First-principles data

| Crystal | Space group | Theory | Result |
|---|---|---|---|
| h-MgO | P63/mmc | MACE-MPA-0 (machine-learned potential) | cell volume V 44.95 Å³; number of formula units Z 2 |
| Pb₃SnTe₄ (lead tin telluride) | P4/mmm, #123 | DFT-PBEsol | cell volume V (8 atoms) 263.0 Å³ |
| intermetallic Y₂Au₂Al | Cmmm, #65 | DFT-PBEsol | cell volume V (Z = 2) 218.7 Å³ |
| Ge2Te3 | Pnma | r2SCAN+rVV10 | cell volume V 613.8 Å³; number of atoms in the cell 20; volume per atom 30.69 Å³ |